First-principles data

According to r2SCAN, CaYPdCu (P4/nmm, No. 129) has a net magnetic moment of 0.00 μB per formula unit.
According to r²SCAN+rVV10, HgZn3Si21P3 (P-31m, No. 162) has a net magnetic moment of 0.00 μB per formula unit.